| Crystal | Space group | Theory | Result |
|---|---|---|---|
| CaLaO4 | Cm | MACE-MPA-0 (machine-learned potential) | unit cell volume 187.8 Å³; number of atoms in the cell 12; volume per atom 15.65 Å³ |
| cubic double perovskite Sr2AlSbO6 | - | GGA-PBE | conventional cell volume (Z = 4) 487.1 Å³; volume per atom 12.18 Å³ |
| cubic silver oxide | - | GGA-PBEsol | volume of the conventional unit cell (Z = 2) 104.3 Å³ |
| TiMo8 | I4/mmm | EAM (force field) | volume of the conventional unit cell 284.0 Å³; number of atoms in the cell 18 |